formula, space group, method, remark, magnetic moment [μB/formula unit]
monoclinic Co1 H2 O2, Cm, LDA, another spin order may be lower, 3.00
tetragonal Be1 Cu2 Si1 Te4, I-42m, HSE06+D3, -, 0.00
Ca2Mg2P3, C2/m, r²SCAN+rVV10, -, 0.00
orthorhombic K2 O2 Zn1, Ibam, r²SCAN, -, 0.00
orthorhombic Ag3 As1 S4, Pmn21, r²SCAN, -, 0.00
tetragonal Fe1 I4 Li1, I-4, HISS, not the ground state, 5.00
monoclinic O1 Se2 V1 Y1, C2/m, r²SCAN, -, 2.01
rutile MnF2, P42/mnm, SCAN, in its own antiferromagnetic order, 0.00
triclinic MgSO3·5H2O, P1, r²SCANh, -, 0.00
triclinic Cs4 Cu1 O4, P-1, r²SCAN, the magnetic order is undecided, 3.00
alpha-Mn2O3, Pbca, r²SCAN+U, -, 8.0
monoclinic Ca1 Cu1 O7 P2, P21/c, BLYP, in its own antiferromagnetic order, 0.00
U3O8, P-31m, BEEF-vdW, another spin order may be lower, 2.00
zinc-blende BeSe, F-43m, r²SCAN, -, 0.00
SnPO4, P21/c, r²SCAN, -, 0.00
orthorhombic perovskite LaScO3, -, r²SCANh, -, 0.00
trigonal Co2 Pd1, P-3m1, LDA (VWN), -, 3.75
tetragonal Co2 O5 Y2, P42/m, r²SCAN, another spin order may be lower, 2.00
YNiSb, P63mc, r²SCAN, -, 0.00
hexagonal Co5 Ga1, P-62m, r²SCAN, -, 8.63
tetragonal Ca1 S4 Sr1, I422, HSE06+D3, -, 0.00
triclinic F2 Mg8 O7, P-1, r²SCAN+rVV10, -, 0.00
rhombohedral As1 F6 Fe1, R-3, r²SCAN, not the ground state, 5.00
monoclinic C7H17Br2MnNO4, P21, r²SCAN+rVV10, -, 0.00
cubic Gd1 Rh2, Fd-3m, AM05, -, 6.98
hexagonal Co1 In1 Ni1, P63/mmc, PBE, another spin order may be lower, 0.99
monoclinic Rh1 Te4, P21/c, r²SCAN+rVV10, -, 0.00
V3Ga, Fm-3m, PBE, -, 0.00
Pd2SeI2, I41/amd, HSE06, -, 0.00
Li2HfTa2Ir3Ga2As, Imm2, HSE06, -, 0.00
CaMgO2, P21/c, r²SCAN, -, 0.00
Hf3SnC2Sb, R3m, r²SCAN, -, 0.00